Mg7Ag2Au2 (Imm2) / r²SCAN / volume per atom: 19.1 A^3/atom
Ag2HgSnSe2S2 (C2) / HSE / computed band gap: 0.71 eV
FrGaS2 (C2/c) / GGA-PBEsol / electron effective mass m*: 0.26 m_e
rhombohedral Ag2Zn3 (R-3m, No. 166) / HSE / volume per atom: 15.8 A^3/atom
cubic Hf4C3N (Pm-3m, No. 221) / r²SCAN / ε_1 at 633 nm: 3.7 / imaginary part of the dielectric constant at a wavelength of 633 nm: 8.8
monoclinic TlPu(CO3)2 (C2/c, No. 15) / r2SCAN+U / shortest C–O bond length: 1.27 angstrom / shortest Pu–O bond length: 2.37 angstrom / shortest Tl–O bond length: 2.90 angstrom
triclinic NaLi2TiCl6 (P1, No. 1) / r2SCAN+U / VBM offset between the two spin channels: 1.71 eV / absolute difference between majority- and minority-spin CBM energies: 0.65 eV
monoclinic K(H2SO4)(HSO4) (P2_1/c, No. 14), (010) surface plane, terminated by 2 O, with half a layer of K and S beneath / r²SCAN / computed surface electronic gap: 6.37 eV
orthorhombic CsTmZnSe3 (Cmcm, No. 63), Zn_Tm, growth conditions giving the lowest defect formation energy / r2SCAN+rVV10 with HSE06 band edges / defect formation energy of the +1 charge state for E_F at the valence band edge: 1.07 eV / defect formation energy of the 0 charge state for E_F at the valence band edge: 1.12 eV / defect formation energy of the -1 charge state for E_F at the valence band edge: 1.97 eV
rhombohedral In4BaAs2 (R-3m, No. 166) / r²SCAN / volume per atom: 27.9 A^3/atom
rhombohedral TlHg4Se5 (R3m, No. 160) / r²SCAN / net magnetic moment μ: 0.00 Bohr magnetons per atom
tetragonal Ir4PtGa5 (P4/mmm, No. 123) / r²SCAN / interband imaginary permittivity ε″ at 3 eV: 12 / interband imaginary permittivity ε″ at 5 eV: 7.3